DFT results

r2SCAN+rVV10 run on monoclinic Ga2TeSeS [Cc] finished: effective electron mass at 8° to the ab-plane normal = 0.21 m₀, electron mass parallel to the b-axis = 0.25 m₀, electron effective mass at 8° from the a axis = 0.33 m₀
r2SCAN+rVV10 run on rhombohedral MgCs4Cl6 [R-3c] finished: electron effective mass in the ab plane = 0.49 m₀, conduction-band effective mass along c = 0.46 m₀
r²SCAN run on Sr5(AsO4)3F [P63/m] finished: electron effective mass in the ab plane = 0.46 m₀, conduction-band effective mass along c = 0.50 m₀
r2SCAN+U run on orthorhombic FeBa2O4 [Pnma] finished: conduction-band effective mass along c = 7.5 m₀, electron mass parallel to the b-axis = 11 m₀, a-axis electron effective mass = 21 m₀